Simulation summary

| Crystal | Space group | System | Method | Remark | Result |
|---|---|---|---|---|---|
| karelianite (V2O3) | - | +2.4% strain applied along the [0001] axis | GGA-PBEsol | doubtful: two programs disagree under PBEsol | spin polarization P close to the Fermi level -12.34 % |
| Mn5PtCo6 | Cmmm | - | mBEEF | - | spin polarization P close to the Fermi level 14.03 %; max. atomic spin moment ms 3.500 μB |